First-principles data

DFT (LDA) run on RuCo3Si8 [Cmmm, orthorhombic] finished: volume of the conventional unit cell (Z = 2) = 307.1 Å³
DFT-PBE run on CrNbO4 [Imm2, orthorhombic] finished: volume of the conventional unit cell = 213.8 Å³, number of atoms in the cell = 12
DFT (r2SCAN) run on V3Mn3BeGe2 [P-62m, hexagonal] finished: volume of the conventional unit cell = 120.5 Å³, number of formula units Z = 1
DFT (LDA) run on NbMn [R-3m, rhombohedral] finished: volume of the conventional unit cell (hexagonal axes) = 84.13 Å³, number of formula units Z = 3
PET-OMat-S (machine-learned potential) run on Cu2CdGeSe2Te2 [Fmm2, orthorhombic] finished: volume of the conventional unit cell (32 atoms) = 851.8 Å³
DFT (r2SCAN) run on BaAg2As4 [Fddd] finished: volume of the conventional unit cell (Z = 8) = 1424 Å³, volume per atom = 25.42 Å³
DFT (r2SCAN) run on CoNi3Zn2P2 [Pm, monoclinic] finished: volume of the conventional unit cell = 96.80 Å³, number of atoms in the cell = 8
HSE06+D3 run on C10H7Cl2NO3S [P-1, triclinic] finished: volume of the conventional unit cell = 596.3 Å³, number of formula units Z = 2, volume per atom = 12.42 Å³